{"formula": "CoSn-type TlPt", "xc": "r²SCAN, intrinsic part, bands filled at 300 K", "spin Hall conductivity in r2SCAN [ħ/e S/cm]": 313, "spin Hall conductivity in r2SCAN with the spin along its own flow [ħ/e S/cm]": 280}